[r2SCAN+U] Ni2Te3O8 (C2/c): energy above hull = 0.0 meV/atom, density = 5.64 g/cm³, formation energy with spin-orbit coupling = -1.213 eV/atom
[r2SCAN+U] Ba3Mn2HfO9 (P6_3/mmc): sizes of spin moments (with spin-orbit coupling, Mn) = 2.59 μB
[r2SCAN+rVV10] C8H11ClCuN2O3S (P-1): electrons per atom (filled shells, Cl 3p) = 5.6, band centre from the valence band top (filled shells, Cl 3p) = -1.96 eV
[r2SCAN+rVV10] Fr4HfS4 (I-42m): mean Bader charge (Fr) = 0.80 e, mean Bader charge (Hf) = 2.06 e, mean Bader charge (S) = -1.32 e
[r2SCAN+U] Rb2PaPuO6 (P4/mmm): energy above hull = 22 meV/atom, density = 7.54 g/cm³
[r2SCAN shifted to the HSE06 gap] Li3Bi2PuS6 (C2/m): refractive index at long wavelengths = 2.58, electronic permittivity = 6.65, refractive index at 589 nm = 2.71, birefringence at long wavelengths = 0.112, birefringence at 589 nm = 0.133, onset of direct absorption at 1 per μm = 3.48 eV
[r2SCAN+rVV10] Pa6NCl15 (Im-3m): calculated band gap = 0.4 eV
[PBEsol] Ag3BiSe4 (C2/m): formation energy = -0.1 eV per atom
[HSE06] melt-quenched amorphous Hf16.67O66.67Si16.67, Mn_Si center, mean value for the sites sampled (remark: this method missed its lab check; a learned potential made the glass): vertical level above valence band (charge +1 to 0) = 2.81 eV, vertical level below conduction band (charge +1 to 0) = 3.12 eV, vertical level above valence band (charge 0 to -1) = 3.88 eV, vertical level below conduction band (charge 0 to -1) = 2.06 eV, vertical level above valence band (charge -1 to 0) = 0.70 eV, vertical level below conduction band (charge -1 to 0) = 5.24 eV
[r2SCAN+rVV10] PtGa2Cl8 (C2/m): hole mass (along a) = 4.0 m_e, hole mass (along b) = 12 m_e
[r²SCAN] ScNi5 (P6/mmm), (10-11) surface, ending in half a plane of Ni over Ni and ScNi2: moment within spheres of topmost atoms (Ni) = 0.79 μB
[r2SCAN and PBEsol+U] FeZr2S4 (Cm): electronic permittivity = 23.4, ionic permittivity = 8.97, refractive index = 4.83, birefringence = 1.640, reflectance below the gap = 0.432, electronic polarisability = 29.4 Å³ per formula unit
[r²SCAN] K2La2Ti3O10 (I4/mmm): calculated least direct gap = 2.67 eV
[r²SCAN] ordered Mg0.5Zn0.5S (Pmc2_1): rms displacement along one axis at 0 K (Mg) = 0.059 Å, rms displacement along one axis at 0 K (Zn) = 0.048 Å, rms displacement along one axis at 0 K (S) = 0.052 Å
[SG4] SrAuH3 (R3m) (remark: doubtful: the gap is so narrow that the bands may be inverted): hole mass (harmonic mean over directions) = 0.776 m_e
[r²SCAN] CoRhTe6 (R-3): calculated band gap = 0.0 eV
[r²SCAN] NaCaScF6 (P3): lowest optical phonon at the zone centre (negative if imaginary) = 61.56 cm⁻¹
[HSE06] Sc4CS3 (I4/mmm), (100) surface, 10.1 Å film: work function = 2.6 eV
[r²SCAN] LaZn4 (I4/mmm): width of hyperbolic range = 0.00 eV, mean interband ε2 from 800 to 2500 nm = 37
[r2SCAN+SOC] open-framework elemental silicon (Si24), holes (remark: The undoped crystal's own electrons and holes change the coefficient by 10 μV/K or more up to 10¹⁹ per cm³ at 900 K, and the second set's often at heavier doping and lower temperature too. Those values hang on the gap, and on giving electrons and holes the same relaxation time. r2SCAN usually makes a gap too narrow. HSE06 gives these bands a gap of 1.03 eV): Seebeck coefficient at 900 K (doping 1e+18 per cm³) = 160 μV/K, Seebeck coefficient at 900 K (doping 1e+19 per cm³) = 330 μV/K, Seebeck coefficient at 900 K (doping 1e+20 per cm³) = 160 μV/K
[r2SCAN+U] Na2MnTiF8 (Cmmm): electron density of states mass = 17 m_e, effective density of conduction states at 300 K = 1.8e+21 per cm³, distance to the next conduction band of its spin = 0.15 eV, distance to the conduction bottom of the other spin = 0.10 eV, hole mass = 2.8 m_e, hole density of states mass = 4.8 m_e
[HSE03+SOC] W2PtCo2Si4 (P3m1): density of states within about 0.2 eV of the Fermi level = 0.373 states/eV per atom
[r²SCAN] Cu3Nb2O8 (P-1) (remark: not the ground state): formation energy = -1.9 eV per atom
[HSE06] Ba2In(OH)7 (C2/c): calculated least direct gap = 5.45 eV, calculated band gap with spin-orbit coupling = 5.43 eV
[r2SCAN+U] Li4FeNbTe2O12 (P1): electrons per atom (filled shells, Te 5p) = 1.2, band centre from the valence band top (filled shells, Te 5p) = -5.60 eV, electrons per atom (filled shells, O 2p) = 5.1, band centre from the valence band top (filled shells, O 2p) = -2.41 eV
[r²SCAN] Y2IrAuIn4 (Amm2): interband ε2 (3 eV) = 15, interband ε2 (5 eV) = 7.2
[r²SCAN] Ti3N2 (R-3c): density = 5.12 g/cm³, energy above competing phases = 55 meV/atom, cohesive energy = 6.35 eV/atom, states at Fermi level = 0.39 per eV per atom
[r²SCAN] CaZnOSe (P6_3mc): electron Frohlich coupling = 1.02, electron polaron binding = 43 meV, electron polaron mass = 0.28 m_e, hole Frohlich coupling = 1.87, hole polaron binding = 81 meV, hole polaron mass = 1.3 m_e
[r²SCAN] MgPdSn (P-62m): width of hyperbolic range = 0.00 eV, mean interband ε2 from 800 to 2500 nm = 42
[HSE06+SOC] BiSeI (Pnma), holes: highest power factor over relaxation time (300 K) = 12 ×10¹⁰ W/(m K² s), highest power factor over relaxation time (600 K) = 24 ×10¹⁰ W/(m K² s), highest power factor over relaxation time (900 K) = 35 ×10¹⁰ W/(m K² s)
[r²SCAN] MnCo (P4/nmm): energy of the cheapest swap of two unlike atoms = 0.70 eV
[r²SCAN] Ta2Co3 (Fdd2): unscreened plasma energy of free electrons = 2.42 eV, least unscreened plasma energy over polarisations = 2.14 eV, lowest plasmon = 18.40 eV, plasmonic quality −ε1/ε2 at 633 nm = 0.02, sunlight absorbed by an opaque piece = 36 %, daylight through a 10 nm film = 13 %